MnHg$_2$Cs$_2$Cl$_4$ (space group No. 139) / r²SCAN+rVV10 / electron mass (in the ab plane) 1.6 m_e / electron mass (along c) 0.19 m_e
C6H12N2O5 (space group C2/c) / r²SCAN+rVV10 / electron mass (at 11° from [10−1]) 2.0 m_e / electron mass (along b) 3.5 m_e / electron mass (at 2° from [101]) 7.9 m_e
C26H34N4O6S2 (space group P-1) / r²SCAN+rVV10 / electron mass (at 19° from the normal to the ac plane) 5.5 m_e / electron mass (at 23° from [1−11]) 16 m_e / electron mass (at 15° from [10−1]) 22 m_e
Zn$_2$CdO$_3$ (space group No. 9) / r2SCAN meta-GGA / electron mass (at 2° from a) 0.13 m_e / electron mass (along b) 0.14 m_e / electron mass (at 2° from the normal to the ab plane) 0.14 m_e
Fr3As2Br9 (space group P-3m1) / r²SCAN+rVV10 / electron mass (in the ab plane) 0.37 m_e / electron mass (along c) 0.47 m_e
USrRbCl$_6$ (space group No. 163) / r²SCAN+U / electron mass (in the ab plane) 17 m_e
Cd$_2$Ge$_7$O$_{16}$ (space group No. 117) / r2SCAN meta-GGA / electron mass (in the ab plane) 0.30 m_e / electron mass (along c) 0.32 m_e
PtSr$_2$K$_3$O$_6$ (space group No. 12) / r2SCAN meta-GGA / electron mass (along b) 12 m_e / electron mass (at 3° from a) 22 m_e
TlAg2VS4 (space group I-42m) / r2SCAN meta-GGA / electron mass (in the ab plane) 1.6 m_e / electron mass (along c) 0.16 m_e
Sr$_5$As$_3$O$_{12}$F (space group No. 176) / r2SCAN meta-GGA / electron mass (in the ab plane) 0.46 m_e / electron mass (along c) 0.50 m_e
SnCrO$_4$ (space group No. 14) / r²SCAN+U / electron mass (at 14° from [10−1]) 1.2 m_e / electron mass (along b) 2.7 m_e / electron mass (at 14° from [101]) 3.7 m_e
CdNa$_2$Si$_2$O$_6$ (space group No. 31) / r2SCAN meta-GGA / electron mass (along c) 0.47 m_e / electron mass (along a) 0.47 m_e / electron mass (along b) 0.48 m_e
Zr-Pt-Al-Bi compound Zr2Pt2AlBi (space group I-42d) / r2SCAN meta-GGA / electron mass (in the ab plane) 0.76 m_e / electron mass (along c) 1.1 m_e
Bi$_2$EuO$_4$Br (space group No. 123) / r2SCAN meta-GGA / electron mass (in the ab plane) 17 m_e / electron mass (along c) 32 m_e
C4H6LiN3O6 (space group P-1) / r²SCAN+rVV10 / electron mass (at 11° from b) 1.4 m_e / electron mass (at 9° from a) 7.0 m_e / electron mass (at 4° from the normal to the ab plane) 25 m_e
AuSeBr (space group No. 62) / r²SCAN+rVV10 / electron mass (along c) 0.33 m_e / electron mass (along b) 0.68 m_e / electron mass (along a) 1.6 m_e
LaTlP$_2$Se$_6$ (space group No. 14) / r²SCAN+rVV10 / electron mass (at 5° from a) 1.1 m_e / electron mass (along b) 2.0 m_e / electron mass (at 5° from the normal to the ab plane) 5.5 m_e
RuNa$_2$O$_3$ (space group No. 12) / r2SCAN meta-GGA / electron mass (at 2° from a) 9.7 m_e / electron mass (along b) 30 m_e / electron mass (at 2° from the normal to the ab plane) 31 m_e
CsRbEu2Bi2 (space group P4mm) / r²SCAN+rVV10 / electron mass (in the ab plane) 0.63 m_e / electron mass (along c) 0.50 m_e
UBaO$_4$ (space group No. 57) / r2SCAN meta-GGA / electron mass (along c) 15 m_e
CaTiO3 (space group P21/c) / r2SCAN meta-GGA / electron mass (along b) 2.7 m_e / electron mass (at 14° from the normal to the ab plane) 4.3 m_e / electron mass (at 14° from a) 6.9 m_e
C$_5$H$_9$N$_3$O (space group No. 14) / r²SCAN+rVV10 / electron mass (at 26° from the normal to the bc plane) 4.2 m_e / electron mass (at 4° from [10−1]) 8.8 m_e / electron mass (along b) 19 m_e
AcOCl (space group P4/nmm) / r2SCAN meta-GGA / electron mass (in the ab plane) 0.46 m_e / electron mass (along c) 0.76 m_e
SmPO$_4$ (space group No. 181) / r2SCAN meta-GGA / electron mass (in the ab plane) 0.83 m_e / electron mass (along c) 0.72 m_e